With r²SCAN, we obtain for BiPt3O6 (bismuth platinum oxide) (space group Cmmm) an elastic constant (C44) of 44.7 GPa, an elastic constant (C55) of 44.9 GPa and an elastic constant (C66) of 87.7 GPa.
Calculations on WMo3Te2Se2S4 (space group P3m1) with r2SCAN+rVV10 yield an elastic constant (C11) of 194 GPa, an elastic constant (C13) of 11.2 GPa, an elastic constant (C33) of 50.3 GPa and an elastic constant (C44) of 15.9 GPa.
With r²SCAN, we obtain for Y4O(NO3)(OH)9 (space group P21) an elastic constant (C44) of 34.1 GPa, an elastic constant (C55) of 37.8 GPa, an elastic constant (C66) of 37.2 GPa, an elastic constant (C15) of 0.7 GPa, an elastic constant (C25) of 2.0 GPa and an elastic constant (C35) of 3.1 GPa.
Calculations on intermetallic Ca4PtAu3 (space group Pmm2) with r²SCAN yield an elastic constant (C11) of 69.6 GPa, an elastic constant (C12) of 45.9 GPa, an elastic constant (C13) of 35.8 GPa, an elastic constant (C22) of 88.1 GPa, an elastic constant (C23) of 49.7 GPa and an elastic constant (C33) of 103 GPa.
Calculations on Tl2RuCl6 (thallium ruthenium chloride) (space group I4/mmm) with r2SCAN+rVV10 yield an elastic constant (C11) of 38.7 GPa, an elastic constant (C12) of 14.3 GPa, an elastic constant (C13) of 21.2 GPa, an elastic constant (C33) of 33.7 GPa, an elastic constant (C44) of 16.0 GPa and an elastic constant (C66) of 10.0 GPa.
Calculations on Sc2ReB6 (scandium rhenium boride) (space group Pbam) with r²SCAN yield an elastic constant (C44) of 199 GPa, an elastic constant (C55) of 213 GPa and an elastic constant (C66) of 227 GPa.
With r²SCAN, we obtain for Sr4AlRuO8 (strontium aluminum ruthenium oxide) (space group Cmmm) an elastic constant (C11) of 244 GPa, an elastic constant (C12) of 84.6 GPa, an elastic constant (C13) of 67.9 GPa, an elastic constant (C22) of 250 GPa, an elastic constant (C23) of 84.2 GPa and an elastic constant (C33) of 243 GPa.
Calculations on intermetallic LaZn3Ga3 (space group P21/m) with r²SCAN yield an elastic constant (C11) of 88.7 GPa, an elastic constant (C12) of 48.3 GPa, an elastic constant (C13) of 49.3 GPa, an elastic constant (C22) of 126 GPa, an elastic constant (C23) of 62.8 GPa and an elastic constant (C33) of 137 GPa.
With r²SCAN, we obtain for intermetallic Ag8AuZn2 (space group C2/m) an elastic constant (C44) of 43.5 GPa, an elastic constant (C55) of 18.4 GPa, an elastic constant (C66) of 44.5 GPa, an elastic constant (C15) of -10.3 GPa, an elastic constant (C25) of 0.2 GPa and an elastic constant (C35) of 10.4 GPa.
Calculations on intermetallic Sc3Co2Ru (space group P4/mmm) with r²SCAN yield an elastic constant (C11) of 220 GPa, an elastic constant (C12) of 55.7 GPa, an elastic constant (C13) of 59.0 GPa, an elastic constant (C33) of 223 GPa, an elastic constant (C44) of 52.4 GPa and an elastic constant (C66) of 59.9 GPa.
Calculations on perovskite SrBiO3 with r²SCAN yield an elastic constant (C44) of 58.6 GPa, an elastic constant (C55) of 47.0 GPa, an elastic constant (C66) of 64.0 GPa, an elastic constant (C15) of 0.4 GPa, an elastic constant (C25) of 7.8 GPa and an elastic constant (C35) of -9.8 GPa.
Calculations on Ca2HfVO6 (calcium hafnium vanadium oxide) (space group C2/m) with r2SCAN+U yield an elastic constant (C11) of 315 GPa, an elastic constant (C12) of 92.9 GPa, an elastic constant (C13) of 141 GPa, an elastic constant (C22) of 302 GPa, an elastic constant (C23) of 118 GPa and an elastic constant (C33) of 322 GPa.
Calculations on NiIrGe2 (space group Pmn21) with r²SCAN yield an elastic constant (C11) of 249 GPa, an elastic constant (C12) of 139 GPa, an elastic constant (C13) of 110 GPa, an elastic constant (C22) of 317 GPa, an elastic constant (C23) of 134 GPa and an elastic constant (C33) of 224 GPa.
With r²SCAN, we obtain for HfZrP (hafnium zirconium phosphide) (space group Pnma) an elastic constant (C44) of 109 GPa, an elastic constant (C55) of 58.5 GPa and an elastic constant (C66) of 115 GPa.
With r2SCAN+U, we obtain for Ti2TaO6 (titanium tantalum oxide) (space group C2/m) an elastic constant (C44) of 173 GPa, an elastic constant (C55) of 191 GPa, an elastic constant (C66) of 126 GPa, an elastic constant (C15) of -12.9 GPa, an elastic constant (C25) of 0.2 GPa and an elastic constant (C35) of 11.6 GPa.
Calculations on CsSr2Br5 (cesium strontium bromide) (space group Immm) with r2SCAN+rVV10 yield an elastic constant (C11) of 32.0 GPa, an elastic constant (C12) of 15.3 GPa, an elastic constant (C13) of 11.8 GPa, an elastic constant (C22) of 49.6 GPa, an elastic constant (C23) of 13.2 GPa and an elastic constant (C33) of 39.9 GPa.